* intermetallic RuAl3 (P42/mnm): Boltzmann equation in the hybrid HSE06 κC/(κP + κC) at room temperature (phonon BTE, HSE06) 3.11 %, lattice thermal conductivity anisotropy ratio κ_max/κ_min at room temperature (BTE, HSE06) 1.29, LTC in the most thermally resistive direction at room temperature from the phonon Boltzmann equation at the HSE06 level 7.50 W/(m·K), HSE06 average phonon linewidth-to-frequency ratio at room temperature 1.2 %, directionally averaged HSE06 κL at room temperature 8.93 W/(m·K)
* CoAl3O6 (R3): Boltzmann equation in the hybrid HSE06 κC/(κP + κC) at room temperature (phonon BTE, HSE06) 0.75 %, lattice thermal conductivity anisotropy ratio κ_max/κ_min at room temperature (BTE, HSE06) 1.07, LTC in the most thermally resistive direction at room temperature from the phonon Boltzmann equation at the HSE06 level 35.65 W/(m·K), average phonon broadening relative to mode frequency at room temperature from the BTE with the HSE06 hybrid functional 0.59 %, directionally averaged HSE06 κL at room temperature 36.48 W/(m·K)
* Al2ZnO4 spinel (Fd-3m): Boltzmann equation in the hybrid HSE06 κC/(κP + κC) at room temperature (phonon BTE, HSE06) 3.33 %, lattice thermal conductivity anisotropy ratio κ_max/κ_min at room temperature (BTE, HSE06) 1.00, LTC in the most thermally resistive direction at room temperature from the phonon Boltzmann equation at the HSE06 level 29.47 W/(m·K), average phonon broadening relative to mode frequency at room temperature from the BTE with the HSE06 hybrid functional 0.82 %, HSE06-BTE ⟨κl⟩ at room temperature 29.47 W/(m·K), κl,avg (HSE06, T = 300 K, grain size 20 nm) 8.26 W/(m·K) [experiment: thermal conductivity 27.3 W/(m K) (ceramic, 97.0% dense, xenon flash)]